First-principles data

ordered ZnSe0.5Te0.5 [P3m1] by PBEsol => lowest zone-centre optic mode frequency (negative when imaginary) 27.74 cm^-1, directionally averaged lattice thermal conductivity κ_L at 300 K 8.600 W/(m·K), lattice thermal conductivity perpendicular to the c axis at 300 K 9.612 W/(m·K), directionally averaged lattice thermal conductivity at 300 K without isotope scattering 8.925 W/(m·K)
MnPtCoAl [F-43m] by SevenNet-0 (machine-learned potential) => lowest zone-centre optic mode frequency (negative when imaginary) 93.18 cm^-1
ordered GeSe0.5Te0.5 [R-3m] by PBEsol => lowest zone-centre optic mode frequency (negative when imaginary) -81.94 cm^-1
delta-Pd2Al3 [P-3m1], +2% biaxial strain in the (11-20) plane, other dimensions held by PET-OMat-S (machine-learned potential) => lowest zone-centre optic mode frequency (negative when imaginary) 123.0 cm^-1
RuSe2 [C2/m], +3.6% shear strain between [001] and [010] by rVV10 => lowest zone-centre optic mode frequency (negative when imaginary) 96.35 cm^-1
ordered CdS0.25Se0.75 [R3m], +2% (0001) biaxial strain, out-of-plane dimension fixed by PBEsol => lowest zone-centre optic mode frequency (negative when imaginary) 29.55 cm^-1
perovskite GdScO3 by HSE06 => lowest zone-centre optic mode frequency (negative when imaginary) 84.71 cm^-1
Ba3ZnO [Pm-3m], on the lattice of Ca3ZnO by r2SCAN => lowest zone-centre optic mode frequency (negative when imaginary) -98.91 cm^-1
ordered Mg0.4Zn0.6Te [I-4m2] by PBEsol => lowest zone-centre optic mode frequency (negative when imaginary) 31.47 cm^-1
InVO2 [R-3m] by PET-OMat-S (machine-learned potential) => lowest zone-centre optic mode frequency (negative when imaginary) 41.07 cm^-1
ordered In0.5Al0.5P [P-4m2] by LDA => lowest zone-centre optic mode frequency (negative when imaginary) 60.26 cm^-1
Ga4NPAs2 [P-42m] by GFN1-xTB (tight binding) => lowest zone-centre optic mode frequency (negative when imaginary) 72.22 cm^-1